* La2AgZn3Ge4 [P-4m2]: r2SCAN interband part of Im ε(ω) at a photon energy of 0.5 eV 28, interband part of Im ε(ω) at a photon energy of 0.75 eV 31, interband part of Im ε(ω) at a photon energy of 1 eV 29, interband part of Im ε(ω) at a photon energy of 1.25 eV 32, interband part of Im ε(ω) at a photon energy of 1.5 eV 28, interband part of Im ε(ω) at a photon energy of 2 eV 25